At the DFT-r2SCAN level, TaWB2 in Amm2 shows a resistivity times mean free path along worst axis of 12.3 ×10⁻¹⁶ Ω m².
According to r²SCAN and r²SCAN+rVV10, Ge3Te2Se in Pmmn, No. 59 (remark: has imaginary modes) has an electronic permittivity of 60.8, a refractive index of 7.80, a birefringence of 1.328, a reflectance below the gap of 0.597, an electronic polarisability of 34.4 Å³ per formula unit and a highest polar longitudinal frequency of 179 cm-1.
At the r²SCAN + spin-orbit coupling level, n-type carriers in CsAlF4·2H2O in C2/c, No. 15 shows a Seebeck coefficient at 600 K (doping 1e+18 per cm³) of -496 μV/K, a Seebeck coefficient at 600 K (doping 1e+19 per cm³) of -300 μV/K and a Seebeck coefficient at 600 K (doping 1e+20 per cm³) of -125 μV/K.
At the DFT-HSE06 level, KAsO2 in Pbcm, No. 57 shows a calculated least direct gap of 5.21 eV and a calculated band gap with spin-orbit coupling of 5.13 eV.